## C<sub>8</sub>H<sub>10</sub>Br<sub>2</sub>Cl<sub>4</sub>N<sub>6</sub>O<sub>2</sub>Pd (P-1)
r2SCAN+rVV10 shifted to the HSE06 gap results
refractive index in the long-wavelength limit: 1.81
ε<sub>∞</sub>: 3.27
refractive index n (λ = 589 nm): 1.86
long-wavelength birefringence: 0.337
birefringence at 589 nm: 0.372
constringence: 21

## CaMg<sub>3</sub>Ag<sub>2</sub> (P6/mmm)
r2SCAN results
Fermi-level density of states: 0.41 per eV per atom